Simulation summary

Formula  Space group  Method  Calculated band gap [eV]
BaBS₃  P1, #1  HSE06 hybrid DFT  3.29